Crystal; Space group; Functional; Result
Rb3AuGe4; Pmmn; r2SCAN + spin-orbit coupling; "spin-orbit-induced spin splitting in the valence band 0.00 meV; α (VB spin splitting) 0.00 eV Å; magnitude of the conduction-band spin splitting 0.00 meV; conduction band spin splitting parameter α_c 0.00 eV Å"
La5RhAu2; #55; r2SCAN; "interband contribution to ε_2 at 3 eV 8.2; interband contribution to ε_2 at 5 eV 7.0"